Simulation summary

crystal; space group; theory; result
SrInAlS4; Cmcm; r²SCAN+rVV10 and r²SCAN; "electron Frohlich coupling 1.50; electron polaron binding 44 meV; electron polaron mass 0.39 m_e; hole Frohlich coupling 3.43; hole polaron binding 112 meV; mean longitudinal polar phonon 29 meV"
half-Heusler HoPtSb; -; DFT-r2SCAN; "electron Frohlich coupling 0.025; electron polaron binding 0.43 meV; electron polaron mass 0.047 m_e; hole Frohlich coupling 0.056; hole polaron binding 0.97 meV; hole polaron mass 0.24 m_e"
tetragonal Hf2ZrNi4Sb4; I-42m; DFT-r2SCAN; "electron Frohlich coupling 0.216; electron polaron binding 6.5 meV; electron polaron mass 0.91 m_e; mean longitudinal polar phonon 30 meV"
monoclinic Sc2GeTe4; C2/m; r²SCAN+rVV10 and r²SCAN; "electron Frohlich coupling 0.693; electron polaron binding 14 meV; electron polaron mass 0.35 m_e; hole Frohlich coupling 0.937; hole polaron binding 19 meV; hole polaron mass 0.68 m_e"
GeSi; P-6m2; DFT-r2SCAN; "electron Frohlich coupling 0.000; electron polaron binding 0.009 meV; electron polaron mass 0.36 m_e; hole Frohlich coupling 0.000; hole polaron binding 0.008 meV; hole polaron mass 0.34 m_e"
hexagonal indium(II) sulfide; P-6m2; r²SCAN+rVV10 and r²SCAN; "electron Frohlich coupling 0.363; electron polaron binding 14 meV; electron polaron mass 0.19 m_e; hole Frohlich coupling 0.713; hole polaron binding 27 meV; hole polaron mass 0.45 m_e"
rhombohedral SrLaPS; R3m; r²SCAN+rVV10 and r²SCAN; "electron Frohlich coupling 1.10; electron polaron binding 40 meV; electron polaron mass 0.48 m_e; hole Frohlich coupling 1.57; hole polaron binding 57 meV; hole polaron mass 1.2 m_e"
MgCdO2; R3m; DFT-r2SCAN; "electron Frohlich coupling 0.866; electron polaron binding 59 meV; electron polaron mass 0.30 m_e; hole Frohlich coupling 2.50; hole polaron binding 178 meV; hole polaron mass 4.8 m_e"
monoclinic ordered CuAlTe0.5S1.5; C2; DFT-r2SCAN; "electron Frohlich coupling 0.307; electron polaron binding 15 meV; electron polaron mass 0.29 m_e; hole Frohlich coupling 0.521; hole polaron binding 26 meV; mean longitudinal polar phonon 49 meV"
monoclinic Ba2SrWO6; C2/m; DFT-r2SCAN; "electron Frohlich coupling 3.07; electron polaron binding 187 meV; electron polaron mass 1.8 m_e; hole Frohlich coupling 5.68; mean longitudinal polar phonon 58 meV"
Fe2TiSi; Fm-3m; DFT-r2SCAN; "electron Frohlich coupling 0.425; electron polaron binding 23 meV; hole Frohlich coupling 0.225; hole polaron binding 12 meV; hole polaron mass 0.63 m_e; mean longitudinal polar phonon 55 meV"
tetragonal Ca2Ge7O16; P-4b2; DFT-r2SCAN; "electron Frohlich coupling 1.79; electron polaron binding 125 meV; electron polaron mass 0.54 m_e; mean longitudinal polar phonon 68 meV"
Li2PdP2O7; Imma; DFT-r2SCAN; "electron Frohlich coupling 4.57; mean longitudinal polar phonon 85 meV"
rhombohedral K2LiAlH6; R-3m; DFT-r2SCAN; "electron Frohlich coupling 1.53; electron polaron binding 163 meV; electron polaron mass 0.61 m_e; hole Frohlich coupling 2.10; hole polaron binding 226 meV; hole polaron mass 1.3 m_e"
tetragonal Rb3SiF7; P4/mbm; DFT-r2SCAN; "electron Frohlich coupling 5.54; mean longitudinal polar phonon 31 meV"
orthorhombic Cu2ZnSiTe2S2; Fmm2; DFT-r2SCAN; "electron Frohlich coupling 0.359; electron polaron binding 10 meV; electron polaron mass 0.32 m_e; hole Frohlich coupling 0.476; hole polaron binding 14 meV; hole polaron mass 0.52 m_e"
dolomite-type SrSn(BO3)2; R-3; DFT-r2SCAN; "electron Frohlich coupling 3.00; electron polaron binding 173 meV; electron polaron mass 1.2 m_e; hole Frohlich coupling 7.12; mean longitudinal polar phonon 56 meV"
tetragonal Bi2OS2; P4/nmm; r²SCAN+rVV10 and r²SCAN; "electron Frohlich coupling 0.833; electron polaron binding 26 meV; hole Frohlich coupling 0.762; hole polaron binding 24 meV; hole polaron mass 0.23 m_e; mean longitudinal polar phonon 32 meV"
CaCO3; P321; DFT-r2SCAN; "electron Frohlich coupling 6.56; mean longitudinal polar phonon 50 meV"
orthorhombic SrYAgTeSe2; Cmcm; r²SCAN+rVV10 and r²SCAN; "electron Frohlich coupling 2.14; electron polaron binding 47 meV; electron polaron mass 1.4 m_e; hole Frohlich coupling 1.70; hole polaron binding 37 meV; hole polaron mass 0.72 m_e"